Simulation summary

1. Nb<sub>2</sub>Mn<sub>3</sub>Si in R-3m: hybrid DFT (HSE06) (remark: doubtful) formation energy 0.00 eV per atom